compound  symmetry  theory  remark  magnetic moment [μB/formula unit]
CrMnTe2  #164  DFT-r2SCAN  the magnetic order is undecided  4.0
Zn4B6O13  I-43m  DFT-r2SCAN  -  0.00
CuZrH3  #63  DFT-r2SCAN  -  0.00
Ni6As  #123  DFT-r2SCAN  -  0.00
Mn2BaF6  #162  r2SCAN+U  the magnetic order is undecided  10.00
LuMgCo2  Pmma  DFT-r2SCAN  -  3.13
ZnLa2O4  #64  r2SCAN+rVV10  -  0.00
Rh3YB2  #191  r2SCAN+rVV10  -  0.00
Ge3N4  P-3m1  DFT-r2SCAN  -  0.00
CrAgTe2  #164  AM05  another spin order may be lower  3.10
MgCu2O4  #227  r2SCAN+U  -  4.00
Na6O2(O2)  P-1  r2SCAN+rVV10  -  0.00
SrTiN2  P4/nmm  DFT-r2SCAN  -  0.00
AlPdCsF6  #62  DFT-r2SCAN  -  0.00
Pd2CsF5  #74  DFT-r2SCAN  -  0.00
GaSrGeH  #156  r2SCAN+rVV10  -  0.00
Ni2SrK2S4  #12  DFT-HSE06  another spin order may be lower  4.00
Bi3Ba4KO  #140  DFT-r2SCAN  -  0.00
La3FeO  Pm-3m  DFT-r2SCAN  -  0.00
ilmenite-type magnesium metagermanate  -  DFT-r2SCAN  -  0.00
Fe6In2SnSb  P-6m2  DFT-PBEsol  another spin order may be lower  12.36
SrLaAl4  Pmma  DFT-r2SCAN  -  0.85
Al4IrGe  #140  DFT-r2SCAN  -  0.00
Al16In15TcSb31Te  #8  r2SCAN+rVV10  the magnetic order is undecided  1.00
MnFe4B2P  I4/mcm  DFT (LDA)  -  6.06
PtCe  #63  PBE+D3  -  0.49
hexagonal barium titanium sulfide  #194  r2SCAN+rVV10  -  0.00
RhGeAs  #31  DFT-HSE06  -  0.00
PuGe3  #221  HSEsol  not the ground state  0.00
V12GaSn3  Pmmm  DFT-r2SCAN  -  0.00
LaMnPS  P4/nmm  DFT-PBEsol  another spin order may be lower  1.67
Co2LiGe4  #166  DFT-r2SCAN  -  0.00